Calculated properties

Formula  Symmetry  Case  Functional  Remark  Result
tetragonal strontium chromite  P4/mmm  neutral vacant strontium site (Va_Sr), under strontium-rich conditions  r2SCAN+U  Another defect let the crystal relax to a form that is 9 meV per atom lower, so the crystal may be unstable, though in a metal so small a gain may come from the sampling of k-points  unrelaxed E_form 8.97 eV; total magnetic moment change ΔM 0.0 μ_B
LiBC (lithium borocarbide)  P6₃/mmc  neutral vacant boron site (Va_B), under boron-rich conditions  r2SCAN  -  unrelaxed E_form 6.05 eV; total magnetic moment change ΔM 1 μ_B
gadolinium rhenium silicide GdRe₄Si₂  Pnnm  neutral vacant gadolinium site (Va_Gd), under gadolinium-rich conditions  r2SCAN  -  unrelaxed E_form 5.03 eV; total magnetic moment change ΔM 7.1 μ_B
scandium zirconium nitride ScZr₄N₅  I4/m  neutral vacant nitrogen site (Va_N), Wyckoff position 8h (0.1, 0.7, 0), in the N-rich limit  r2SCAN  -  unrelaxed E_form 3.97 eV; total magnetic moment change ΔM 0.0 μ_B
FeSi₂ (iron disilicide)  Cmce  neutral vacant iron site (Va_Fe), 8f site at (0, 0.19, 0.19), Fe-rich conditions  r2SCAN  -  unrelaxed E_form 3.86 eV; total magnetic moment change ΔM 0.0 μ_B
ScNiP  Pnma  neutral P vacancy, P-rich  r2SCAN  -  unrelaxed E_form 4.58 eV; total magnetic moment change ΔM 0.0 μ_B
Zr4Co4Si7  I4/mmm  neutral Zr vacancy, site 8i at 0.2 0 0, Zr-rich  r2SCAN  -  unrelaxed E_form 4.00 eV; total magnetic moment change ΔM 0.0 μ_B
Th5Pb4  P63/mcm  neutral Th vacancy, site 4d at 1/3 2/3 0, Th-rich  r2SCAN  -  unrelaxed E_form 1.85 eV
barium iridium oxide Ba₂Ir₃O₉  I23  neutral vacant iridium site (Va_Ir), under iridium-rich conditions  r2SCAN  -  unrelaxed E_form 6.47 eV; total magnetic moment change ΔM 4.1 μ_B
Rb2KHoF6  P21/c  neutral K vacancy, K-rich  r2SCAN  -  unrelaxed E_form 7.74 eV
La-Pd-Ga compound LaPd₂Ga  Pnma  neutral vacant lanthanum site (Va_La), under lanthanum-rich conditions  r2SCAN  -  unrelaxed E_form 3.89 eV; total magnetic moment change ΔM 0.0 μ_B
sodium zinc oxide Na₂Zn₂O₃  P4₃2₁2  neutral vacant zinc site (Va_Zn), under zinc-rich conditions  r2SCAN  -  unrelaxed E_form 6.13 eV
La-Ir-In compound LaIrIn  P-62m  neutral vacant iridium site (Va_Ir), 2d site at (1/3, 2/3, 0.5), Ir-rich limit  r2SCAN  -  unrelaxed E_form 1.24 eV; total magnetic moment change ΔM 0.0 μ_B
Pt6Si5  P21/m  neutral Si vacancy, site 2e at 0.68 0.25 0.72, Si-rich  r2SCAN  ends as Pt on Si's site beside a vacancy of Pt  unrelaxed E_form 2.39 eV; total magnetic moment change ΔM 0.0 μ_B
α-triphosphorus pentanitride  C2/c  neutral vacant nitrogen site (Va_N), 4a position, fractional coordinates 0, 0, 0, nitrogen-rich environment  r2SCAN  -  unrelaxed E_form 2.67 eV; total magnetic moment change ΔM 1 μ_B
CuPt-ordered Ga2AsP  R3m  neutral As vacancy, As-rich  r2SCAN  -  unrelaxed E_form 4.19 eV; total magnetic moment change ΔM 0.9 μ_B